Simulation summary

Task: estimate the r²SCAN result for Ni2Co7 (Immm, orthorhombic).
Answer: volume of the unit cell 192.9 Å³ and number of formula units Z 2

Task: estimate the r²SCAN result for Zr2Re7N14 (Ama2, orthorhombic).
Answer: volume of the unit cell 1070 Å³ and number of atoms in the cell 92

Task: estimate the TPSS result for zinc-blende GaAs (F-43m).
Answer: volume of the unit cell (8 atoms) 186.4 Å³

Task: estimate the SCAN+rVV10 result for BaGa2Sb (P4mm, tetragonal).
Answer: volume of the unit cell 115.4 Å³ and number of atoms in the cell 4